Formula, Space group, Functional, Electronic part of the relative permittivity (εel), Real part of the refractive index, n_max − n_min, Reflectance in the transparent region below the gap, Electronic part of the polarisability (αel) [Å³ per formula unit]
YAgCr2O8, I-4, HSE06, 4.90, 2.21, 0.067, 0.143, 19.4
YWO4, Cmmm, HSE06, 4.47, 2.11, 0.283, 0.128, 10.0